First-principles data

Q: What does HSE06 give for NiTiHf (Pnma, orthorhombic)?
A: The unit-cell volume is 198.5 Å³ and the number of formula units Z is 4.

Task: estimate the EAM (force field) result for Pd2Ni7 (P-31m, trigonal).
Answer: volume of the unit cell (Z = 1) 107.3 Å³ and volume per atom 11.92 Å³

Q: What does PET-OMat-S+D3(BJ) (machine-learned potential) give for Al3Ga2InP6 (Cm, monoclinic)?
A: The volume of the unit cell is 504.0 Å³ and the number of atoms in the cell is 24.

Task: estimate the HSE06 result for zircon-type TaBO4.
Answer: cell volume 211.2 Å³ and number of atoms in the cell 24

Q: What does r2SCAN give for GeSiSO3 (P1, triclinic)?
A: The unit-cell volume (Z = 1) is 103.1 Å³ and the volume per atom is 17.19 Å³.

Q: What does PBEsol give for bcc Au?
A: The unit-cell volume is 34.12 Å³, the number of atoms in the cell is 2 and the volume per atom is 17.06 Å³.

Task: estimate the LDA result for C (R-3m, rhombohedral).
Answer: volume of the conventional unit cell (hexagonal axes, 12 atoms) 104.6 Å³

Task: estimate the r2SCAN result for Ni3Ru3Ge2Si (P-62m, hexagonal).
Answer: unit cell volume (9 atoms) 111.8 Å³

Q: What does r2SCAN+rVV10 give for AgCeBaSe2S (Cmcm, orthorhombic)?
A: The cell volume V (24 atoms) is 648.2 Å³.

Task: estimate the OFR2 result for Li2ScSb (P4/mmm, tetragonal).
Answer: unit cell volume 78.51 Å³ and number of formula units Z 1

Task: estimate the HSE06 result for SiO2 (Cc, monoclinic).
Answer: unit cell volume 375.6 Å³ and number of atoms in the cell 24

Q: What does WC give for metacinnabar (HgS)?
A: The unit-cell volume is 205.5 Å³ and the number of formula units Z is 4.

Q: What does r2SCAN give for PdGe2 (Cmce, orthorhombic)?
A: The cell volume is 417.4 Å³ and the number of atoms in the cell is 24.

Task: estimate the MEAM (force field) result for Pd5V2 (C2/c, monoclinic).
Answer: unit cell volume 406.5 Å³ and number of formula units Z 4

Task: estimate the MACE-MPA-0 (machine-learned potential) result for Cr2CdSe4 spinel.
Answer: volume of the conventional unit cell 1297 Å³ and number of atoms in the cell 56

Task: estimate the PBE result for BaNiO3-type ZrBaSe3.
Answer: unit cell volume (10 atoms) 291.4 Å³

Q: What does LDA give for SnAuBa (P-6m2, hexagonal)?
A: The volume of the unit cell is 84.91 Å³ and the number of atoms in the cell is 3.

Q: What does HSEsol give for Zn4Ca4SiGe3 (Imm2, orthorhombic)?
A: The unit-cell volume is 506.8 Å³, the number of atoms in the cell is 24 and the volume per atom is 21.11 Å³.

Task: estimate the SevenNet-0 (machine-learned potential) result for SrPbSn2O6 (I-42m).
Answer: volume of the unit cell (Z = 2) 277.7 Å³

Task: estimate the r2SCAN result for EuMoO3N (Cc).
Answer: unit cell volume (24 atoms) 315.1 Å³

Task: estimate the PBEsol result for Ga2Ru2Sc (P4/mbm, tetragonal).
Answer: unit-cell volume 149.1 Å³, number of formula units Z 2 and volume per atom 14.91 Å³

Task: estimate the HISS result for MoW2Nb3 (P2/m, monoclinic).
Answer: unit cell volume 99.37 Å³, number of formula units Z 1 and volume per atom 16.56 Å³

Task: estimate the r2SCAN+D4 result for RhSbTe (P213, cubic).
Answer: conventional cell volume 265.0 Å³, number of formula units Z 4 and volume per atom 22.08 Å³

Q: What does PET-MAD-S 1.6+D3(BJ) (machine-learned potential) give for Sn3GeS4Se4 (P222)?
A: The unit cell volume is 360.2 Å³ and the number of formula units Z is 1.

Q: What does r2SCAN give for In3AlP2Sb2 (P3m1)?
A: The unit cell volume is 230.3 Å³ and the number of formula units Z is 1.

Task: estimate the MACE-MPA-0+D3(BJ) (machine-learned potential) result for CuAuRe2O8 (I-4).
Answer: volume of the unit cell 343.2 Å³, number of atoms in the cell 24 and volume per atom 14.30 Å³

Q: What does HSE06 give for Li2NaO9 (Imm2, orthorhombic)?
A: The cell volume is 254.8 Å³ and the number of atoms in the cell is 24.

Q: What does rev-vdW-DF2 give for PtBrCl (Cc, monoclinic)?
A: The volume of the unit cell (Z = 4) is 302.5 Å³.

Q: What does r2SCAN give for Ba2MgAlN3 (P-1)?
A: The unit cell volume (14 atoms) is 241.6 Å³.

Task: estimate the r2SCAN result for Ba2In7Ga (P-4m2).
Answer: cell volume 294.7 Å³ and number of formula units Z 1

Task: estimate the AM05 result for PbTi3O (Pm-3m, cubic).
Answer: volume of the unit cell (Z = 1) 73.80 Å³

Q: What does r2SCAN+U give for Ni2F5 (P-1, triclinic)?
A: The cell volume V is 151.2 Å³, the number of formula units Z is 2 and the volume per atom is 10.80 Å³.